CuGaC4N4 in P-43m was studied in DFT-PBEsol, where its unit cell volume equals 194.5 Å³ and its number of formula units Z equals 1. Within DFT-PBEsol, hexagonal Hf4AlAsN2 in P-6m2 is found to have a unit cell volume of 121.6 Å³ and a number of atoms in the cell of 8. Within r2SCAN+rVV10, orthorhombic Tl2CuNbS4 in Fddd is found to have a unit cell volume (64 atoms) of 1620 Å³ and a volume per atom of 25.32 Å³. tetragonal Co9Ge4B2 in I-42m was studied in DFT (r2SCAN), where its unit cell volume equals 320.7 Å³ and its number of formula units Z equals 2. Within DFT (r2SCAN), orthorhombic Cs3AuSn4 in Pmmn is found to have a unit cell volume (Z = 2) of 701.8 Å³. tetragonal PbHg2MgTe4 in I-4 was studied in PET-MAD-S 1.6 (machine-learned potential), where its unit cell volume equals 608.2 Å³ and its number of formula units Z equals 2. Within DFT (r2SCAN), Ru3PtNiSi5 in P4mm is found to have a unit cell volume (10 atoms) of 124.7 Å³ and a volume per atom of 12.47 Å³. trigonal PdAg2F6 in P-31m was studied in DFT (r2SCAN), where its unit cell volume (Z = 1) equals 127.6 Å³.